DFT results

According to HSE06+D3, chalcopyrite AlCuS2 has a net magnetic moment of 0.00 μB per formula unit.
According to r2SCAN+rVV10, BiHgK (space group P4/nmm) has a net moment of 0.00 μB/formula unit.